{"formula": "ZrAuZn4", "sg": "P6/mmm", "xc": "SCAN+rVV10", "cell volume [Å³]": 92.57, "number of atoms in the cell": 6, "volume per atom [Å³]": 15.43}
{"formula": "MnFe₂PdNi₈", "sg": "P4mm", "xc": "PET-OMat-S (machine-learned potential)", "volume of the unit cell (12 atoms) [Å³]": 138.1, "volume per atom [Å³]": 11.51}
{"formula": "HgGaCl₄", "sg": "P1̄", "xc": "r2SCAN+D3(BJ)", "volume of the conventional unit cell (12 atoms) [Å³]": 321.2, "volume per atom [Å³]": 26.76}
{"formula": "KAlH₄ (potassium alanate)", "sg": "P3", "xc": "DFT-r2SCAN", "unit cell volume [Å³]": 104.3, "number of atoms in the cell": 6}